Computed values

P4/mmm Sr2Nb5O9(001) on Pnma LaYO3(100) | r²SCAN+rVV10 | d_min (film–substrate) 2.02 Å | interface dipole (ID) 0.35 eV
TiBa2O3H (Immm) | BEEF-vdW | volume per atom 15.7 Å³/atom
Au4HfSc (C2/m) | r2SCAN meta-GGA | elastic tensor component C44 99.1 GPa | elastic tensor component C55 69.0 GPa | elastic tensor component C66 74.4 GPa | elastic tensor component C15 16.1 GPa | elastic tensor component C25 -11.9 GPa | elastic tensor component C35 18.4 GPa
RhAgF6(111) slab (P-1), top layer 0.5 F (out of AgRhF2), then half a plane of F, half a plane of AgRhF2, half a plane of F, 2 F, AgRhF1.5 (out of AgRhF2) and 2 F | r2SCAN meta-GGA | work function Φ 7.92 eV
As8Te9 (R-3m), valence-band holes | r²SCAN + SOC (remark: The undoped crystal's own electrons and holes change the coefficient by 10 μV/K or more up to 10¹⁹ per cm³ at 300 K, up to 10²⁰ at 600 K and up to 10²⁰ at 900 K, and the second set's often at heavier doping and lower temperature too. Those values, of which some even have their sign reversed, hang on the overlap, and on giving electrons and holes the same relaxation time. r2SCAN can close a real gap. HSE06 gives these bands no gap) | thermopower S with 1e+18 carriers/cm³ at room temperature -20 μV K⁻¹ | thermopower S with 1e+19 carriers/cm³ at room temperature 19 μV K⁻¹ | thermopower S with 1e+20 carriers/cm³ at room temperature 81 μV K⁻¹ | thermopower S with 1e+21 carriers/cm³ at room temperature 40 μV K⁻¹
RuMo2Se4 (P-1), F on Se's site, site 2i at 0.28 0.79 0.78, in the growth that favours it most | r²SCAN with HSE06 band edges (remark: further charges may be stable) | defect formation energy with E_F halfway between the VBM and CBM 1.12 eV
Ga2Si2P3Br3, sheet | DFT-LDA (remark: doubtful) | electron affinity 4.08 eV
InCa3P3 (Pnma), Cr substituting for In (Cr_{In}) | HSE06 hybrid DFT | (+1/0) level relative to the valence band maximum 0.24 eV | (+1/0) level's depth below the conduction band minimum 1.44 eV | (0/−1) level relative to the valence band maximum 0.61 eV | (0/−1) level's depth below the conduction band minimum 1.06 eV | (−1/−2) level relative to the valence band maximum 1.35 eV | (−1/−2) level's depth below the conduction band minimum 0.32 eV
Mg7Au2 (P-3m1) | r2SCAN meta-GGA | ħω_p 6.50 eV | square root of the mean-square Fermi velocity 10.7 ×10⁵ m/s | electrical resistivity times electron MFP 12.9 ×10⁻¹⁶ Ω m² | lowest free-carrier plasma energy 6.01 eV | maximum plasma energy ħω_p 6.73 eV | ρ_0λ along the best axis 12.3 ×10⁻¹⁶ Ω m²
PtFeAcO6 (P312) | HSE06 hybrid DFT | theoretical minimum direct band gap 1.68 eV | theoretical energy gap including spin-orbit interaction 1.50 eV
GaCa5(110) slab (P4/mmm), t_film = 7.9 Å | DFT (PBEsol) | density of states within about 0.2 eV of the Fermi energy 1.075 states/eV per atom
AlGeSe (R-3m) | r²SCAN+rVV10 | electron DOS mass m_de 1.7 mₑ | effective density of states in the conduction band at room temperature 5.8e+19 per cm³ | energy separation to the next conduction band 0.21 eV | hole eff. mass 0.41 mₑ | m_dh* 1.6 mₑ | effective density of states for holes at room temperature 5.1e+19 per cm³
GeAsP(001) slab (P2_1), top layer As, then P, from the bulk band edges | HSE06 hybrid DFT | VBM depth below vacuum 5.62 eV
FeTbB (Pnma) | r2SCAN meta-GGA (remark: 4f moments left out) | largest site-resolved magnetic moment 1.94 μB | magnetization 0.00 T | unsigned degree of spin polarisation at E_F 0.00 % | energy of the lowest non-ferromagnetic order relative to the ferromagnetic state -47 meV per magnetic atom
Cu2ZrTe3 (C2/m), holes | HSE06 + SOC | highest power factor normalised by the relaxation time at room temperature 3.2 ×10¹⁰ W/(m K² s) | highest power factor normalised by the relaxation time at 600 K 8.4 ×10¹⁰ W/(m K² s) | highest power factor normalised by the relaxation time at 900 K 16 ×10¹⁰ W/(m K² s)
Ta2ZnO6 (Pbcn), Ta-on-Zn antisite defect (Ta_{Zn}) | HSE06 hybrid DFT | (+3/+1) level relative to the valence band maximum 4.13 eV | (+3/+1) level's depth below the conduction band minimum 0.52 eV